First-principles data

CuScSnSe2S (Cmcm, #63) was studied in HSE06, where its ε∞ equals 11.6, its optical index n equals 3.41, its linear birefringence equals 0.053, its sub-bandgap reflectance equals 0.299 and its electronic contribution to the polarizability equals 23.3 Å³ per formula unit.

Within r2SCAN and r2SCAN+rVV10, montroydite (HgO) (Pnma) is found to have an ε∞ of 5.73, an ε_ion of 5.04, an optical index n of 2.39, a linear birefringence of 0.432, a sub-bandgap reflectance of 0.169 and an electronic contribution to the polarizability of 4.68 Å³ per formula unit. In the lab, HgO (Pnma) shows a refractive index of 2.5 (293 K) and a size of the birefringence of 0.28 (montroydite, at 671 nm, greatest minus least index, Li light).

Within r2SCAN+U and HSE06, CrVO3 (R-3, #148) is found to have an ε∞ of 5.58, an ε_ion of 7.28, an optical index n of 2.36, a linear birefringence of 0.059, a sub-bandgap reflectance of 0.164 and an electronic contribution to the polarizability of 7.17 Å³ per formula unit.

Within r2SCAN and r2SCAN+rVV10, SrGa2Se2S2 (Cccm, #66) is found to have an ε∞ of 5.32, an ε_ion of 3.92, an optical index n of 2.31, a linear birefringence of 0.339, a sub-bandgap reflectance of 0.156 and an electronic contribution to the polarizability of 24.7 Å³ per formula unit.

Within HSE06, Zn2AlCr3Se8 (R-3m, #166) is found to have an ε∞ of 8.34, an optical index n of 2.89, a linear birefringence of 0.078, a sub-bandgap reflectance of 0.236 and an electronic contribution to the polarizability of 49.7 Å³ per formula unit.

Within r2SCAN and r2SCAN+rVV10, Ag2SnTeS2 (Cmc21, #36) is found to have an ε∞ of 9.03, an ε_ion of 2.85, an optical index n of 3.00, a linear birefringence of 0.231, a sub-bandgap reflectance of 0.251 and an electronic contribution to the polarizability of 27.9 Å³ per formula unit.

Within HSE06, CsMn4Cl9 (I41/a, #88) is found to have an ε∞ of 3.07, an optical index n of 1.75, a linear birefringence of 0.006, a sub-bandgap reflectance of 0.075 and an electronic contribution to the polarizability of 33.7 Å³ per formula unit.

Within HSE06, cubic LiRhO2 is found to have an ε∞ of 5.28, an optical index n of 2.30, a linear birefringence of 0.000, a sub-bandgap reflectance of 0.155 and an electronic contribution to the polarizability of 5.35 Å³ per formula unit.